Computed values

At the r2SCAN + spin-orbit coupling level, hole-type charge carriers in Sm2(CN2)3 (C2/m, monoclinic) shows a Seebeck coefficient at 300 K (doping 1e+18 per cm³) of 643 μV/K, a Seebeck coefficient at 300 K (doping 1e+19 per cm³) of 445 μV/K, a Seebeck coefficient at 300 K (doping 1e+20 per cm³) of 250 μV/K and a Seebeck coefficient at 300 K (doping 1e+21 per cm³) of 90 μV/K.

According to r2SCAN + spin-orbit coupling, hole-type charge carriers in GaGeSb (P-3m1, trigonal) (remark: The undoped crystal's own electrons and holes change the coefficient by 10 μV/K or more up to 10²⁰ per cm³ at 300 K, up to 10²⁰ at 600 K and up to 10²⁰ at 900 K, and the second set's often at heavier doping and lower temperature too. Those values hang on the overlap, and on giving electrons and holes the same relaxation time. r2SCAN can close a real gap) has a Seebeck coefficient at 300 K (doping 1e+20 per cm³) of 21 μV/K and a Seebeck coefficient at 300 K (doping 1e+21 per cm³) of 26 μV/K.

According to r2SCAN + spin-orbit coupling, free carriers (electrons) in AlSnSe (R-3m, rhombohedral) (remark: The undoped crystal's own electrons and holes change the coefficient by 10 μV/K or more up to 10²¹ per cm³ at 300 K, up to 10²¹ at 600 K and up to 10²¹ at 900 K, and the second set's often at heavier doping and lower temperature too. Those values, of which some even have their sign reversed, hang on the overlap, and on giving electrons and holes the same relaxation time. r2SCAN can close a real gap. HSE06 gives these bands no gap) has a Seebeck coefficient at 300 K (doping 1e+21 per cm³) of -41 μV/K.

According to r2SCAN + spin-orbit coupling, hole-type charge carriers in Cu3SbS3 (P212121, orthorhombic) (remark: The undoped crystal's own electrons and holes change the coefficient by 10 μV/K or more up to 10¹⁸ per cm³ at 900 K, and the second set's often at heavier doping and lower temperature too. Those values hang on the gap, and on giving electrons and holes the same relaxation time. r2SCAN usually makes a gap too narrow. HSE06 gives these bands a gap of 1.93 eV) has a Seebeck coefficient at 300 K (doping 1e+18 per cm³) of 549 μV/K, a Seebeck coefficient at 300 K (doping 1e+19 per cm³) of 354 μV/K, a Seebeck coefficient at 300 K (doping 1e+20 per cm³) of 184 μV/K and a Seebeck coefficient at 300 K (doping 1e+21 per cm³) of 81 μV/K.

According to HSE06 + spin-orbit coupling, hole-type charge carriers in tin(IV) selenide (SnSe2) (Fd-3m, cubic) has a Seebeck coefficient at 300 K (doping 1e+18 per cm³) of 715 μV/K, a Seebeck coefficient at 300 K (doping 1e+19 per cm³) of 517 μV/K, a Seebeck coefficient at 300 K (doping 1e+20 per cm³) of 320 μV/K and a Seebeck coefficient at 300 K (doping 1e+21 per cm³) of 126 μV/K.

According to HSE06 + spin-orbit coupling, hole-type charge carriers in BaLa2O4 (Fd-3m, cubic) has a Seebeck coefficient at 300 K (doping 1e+18 per cm³) of 680 μV/K, a Seebeck coefficient at 300 K (doping 1e+19 per cm³) of 483 μV/K, a Seebeck coefficient at 300 K (doping 1e+20 per cm³) of 296 μV/K and a Seebeck coefficient at 300 K (doping 1e+21 per cm³) of 142 μV/K.